Calculated properties

SnSe2 on SnS2; r2SCAN+rVV10 with HSE06 band edges (remark: this method failed a lab check: barrier for holes); valence band offset E_v(bottom layer) − E_v(top layer): -0.870 eV
Y2AlF9 (P-3m1), (0001) surface, ending in half a plane of F over Y, from the bulk band edges; DFT-r2SCAN; surface electron affinity (EA): 2.84 eV
C13H11Cl2N3O3 (P21, #4); r2SCAN+rVV10; average QTAIM atomic volume of C: 9.3 Å³; average QTAIM atomic volume of H: 4.6 Å³; average QTAIM atomic volume of O: 18.3 Å³; average QTAIM atomic volume of N: 13.4 Å³; average QTAIM atomic volume of Cl: 28.3 Å³
SrCmIO6 (P-31c, #163); r2SCAN shifted to the HSE06 gap; static index of refraction (electronic only): 1.83; high-frequency dielectric constant: 3.37; index of refraction at 589 nm: 1.87; birefringence in the long-wavelength limit: 0.100; Δn at 589 nm: 0.109; Abbe number (ν_d): 38
Tl2YBiS4 (P2/m, #10); r2SCAN+rVV10; number of electrons in occupied 6p states per Bi atom: 2.1; number of electrons in occupied 3p states per S atom: 4.7; DOS-weighted average of E − E_VBM over occupied S 3p states: -2.50 eV
C14H12Br2S3 (P21212, #18); r2SCAN+rVV10; Br-site V_zz: 71.9 ×10²¹ V/m²; EFG asymmetry parameter η at the Br site: 0.12; absolute value of the nuclear quadrupole coupling constant of bromine: 537 MHz; highest-frequency Br NQR line: 269 MHz
TaAu4 (C2/m), V substituting for Ta, 1 in 6; DFT-PBEsol; density of states within about 0.4 eV of the Fermi energy: 0.654 states/eV per atom; spin polarisation near the Fermi level: 16.50 %; cell spin magnetic moment: 3.217 μB; maximum site-projected spin moment: 2.381 μB
SrYCuTe2Se (Cmcm, #63), holes; r2SCAN+SOC (remark: The undoped crystal's own electrons and holes change the coefficient by 10 μV/K or more up to 10¹⁸ per cm³ at 900 K, and the second set's often at heavier doping and lower temperature too. Those values hang on the gap, and on giving electrons and holes the same relaxation time. r2SCAN usually makes a gap too narrow. HSE06 gives these bands a gap of 1.10 eV); Seebeck coefficient S at T = 900 K and doping concentration 1e+18 cm⁻³: 341 μV/K; Seebeck coefficient S at T = 900 K and doping concentration 1e+19 cm⁻³: 410 μV/K; Seebeck coefficient S at T = 900 K and doping concentration 1e+20 cm⁻³: 230 μV/K; Seebeck coefficient S at T = 900 K and doping concentration 1e+21 cm⁻³: 90 μV/K
C2H8I2N4S2 (C2/c, #15); r2SCAN+rVV10; single-crystal elastic constant C11: 17.7 GPa; single-crystal elastic constant C12: 9.4 GPa; single-crystal elastic constant C13: 10.7 GPa; single-crystal elastic constant C22: 19.8 GPa; single-crystal elastic constant C23: 13.8 GPa; single-crystal elastic constant C33: 41.9 GPa
B4P3As (I-42m, #121); GW (G₀W₀@HSE06); theoretical minimum direct band gap: 2.244 eV
Cu2PtGa (F-43m); DFT-r2SCAN; formation energy: -0.31 eV atom⁻¹
BaRh2GeP (I4mm, #107); DFT-PBEsol; elastic tensor component C33: 95.14 GPa; elastic tensor component C44: 39.41 GPa; unscreened plasma energy averaged over polarisation directions: 3.629 eV; unscreened plasma energy in the basal plane: 3.898 eV; bare c-axis plasma frequency ω_p,c: 3.022 eV; mean ρ_0 × λ over crystal directions: 18.90 10⁻¹⁶ Ω m²
Ba2Ir2CoRhB4 (C222, #21); DFT-HSE06; compression modulus: 103 GPa
Ba2Ca2BiSbSe (I4mm, #107); r2SCAN+rVV10 and r2SCAN; single-crystal elastic constant C11: 87.7 GPa; single-crystal elastic constant C12: 10.2 GPa; single-crystal elastic constant C13: 10.4 GPa; single-crystal elastic constant C33: 82.0 GPa; single-crystal elastic constant C44: 13.6 GPa; single-crystal elastic constant C66: 20.7 GPa
Y2CoTiO6 (P21/c, #14); r2SCAN+U; energy above the convex hull: 0.0 meV/atom; D_calc: 5.55 g/cm3
Mn3PtO6 (Cmmm); r2SCAN+U; net magnetization: 1.11 μB/atom